First-principles data

At the r2SCAN level, CdCa₂SrO₄ in Cmmm shows a density of 4.97 g/cm³ and an energy above competing phases of 32 meV/atom.
At the r2SCAN level, Bi4Ti3O12 in I4/mmm shows a mean electronic permittivity of 6.92.
At the HSE06 level, the As_Ge-Vac_O associate in rutile GeO₂ in P4₂/mnm shows a transition level above valence band (+3/+1) of 1.50 eV, a transition level below conduction band (+3/+1) of 2.24 eV, a transition level above valence band (+1/-1) of 3.63 eV and a transition level below conduction band (+1/-1) of 0.11 eV.
At the r2SCAN level, Ru₂CoHf₃ in P4/mmm shows a permittivity at 633 nm (ε1) of 8.7 and a permittivity at 633 nm (ε2) of 19.